First-principles data

crystal & symmetry & functional & bulk elastic modulus [GPa] \\
\hline
Ba3CaLa2Cu6O13 & Cm & r2SCAN & 103 \\
C1 F1 La1 & #12 & r2SCAN & 90 \\
titanium iron silicide TiFeSi2 & #55 & r2SCAN & 166 \\
strontium molybdenum nitride Sr3MoN4 & #31 & r2SCAN & 76 \\
Zr-Pd-Pt compound Zr2Pd4Pt & #12 & r2SCAN & 180 \\
Ta3VMo8 & Immm & r2SCAN & 251 \\
molybdenum germanide MoGe & #129 & PET-OMAD-S (machine-learned potential) & 187 \\
silver magnesium indium sulfide AgMg2InS4 & #8 & r2SCAN+rVV10 & 56 \\
Sc2Ni3IrSi4 & P-4m2 & r2SCAN & 174 \\
Ta-Al compound Ta3Al2 & #127 & PET-MAD-S 1.6 (machine-learned potential) & 170 \\
Ge1 O4 Sn1 & #82 & r2SCAN & 20 \\
Li-Hg-Bi compound Li4HgBi3 & #123 & r2SCAN+rVV10 & 37 \\
Ge1 Sc2 Te4 & #12 & r2SCAN+rVV10 & 40 \\
calcium aluminum germanide Ca2Al3Ge & #166 & r2SCAN & 62 \\
Hf4 S3 Se7 Sn1 & #156 & PET-MAD-S 1.6+D3(BJ) (machine-learned potential) & 36 \\
manganese titanium oxide MnTi2O4 & #58 & r2SCAN & 176 \\